DFT results

When trigonal Ti3C2N in P-3m1 is calculated with DFT (PBEsol), the lowest zone-center optical phonon frequency (negative if imaginary) is 193.3 cm^-1, the basal-plane resistivity due to electron-phonon scattering at room temperature is 10.82 μΩ·cm, the phonon-limited electrical resistivity ρ_c at room temperature is 15.18 μΩ·cm, the electron-phonon interaction constant lambda is 0.319 and the electron mean free path at room temperature is 11.10 nm.

When tetragonal MoSrO4 is calculated with DFT (r2SCAN), the lowest zone-center optical phonon frequency (negative if imaginary) is 96.38 cm^-1, the average ε_∞ is 3.458, the direction-averaged n(0) is 1.860 and the birefringence (n_e − n_o) is 0.002. When it is measured, the refractive index is 1.91 (at 589 nm).

We ran DFT (PBEsol) on IrIn6 in P4/mmm (+3% biaxial strain in the (110) plane) and found that its lowest zone-center optical phonon frequency (negative if imaginary) is 17.13 cm^-1.

When cubic NbScSr2O6 in Fm-3m is calculated with N12, the lowest zone-center optical phonon frequency (negative if imaginary) is -144.3 cm^-1.

When hexagonal Lu2NS in P6_3/mmc is calculated with PET-OMat-S (machine-learned potential), the lowest zone-center optical phonon frequency (negative if imaginary) is 63.08 cm^-1.

We ran DFT (r2SCAN) on monoclinic Pt2Tl4S2TeSe in Cm (on the lattice of Cs4Pt2S2TeSe) and found that its lowest zone-center optical phonon frequency (negative if imaginary) is 13.36 cm^-1.

We ran Stillinger-Weber (force field) on rhombohedral Hg4CdSeTe4 in R3m (+1.5% biaxial strain in the (11-20) plane) and found that its lowest zone-center optical phonon frequency (negative if imaginary) is 23.12 cm^-1.

We ran SevenNet-l3i5 (machine-learned potential) on tetragonal LaTeSe2O in P4/nmm and found that its lowest zone-center optical phonon frequency (negative if imaginary) is 30.28 cm^-1.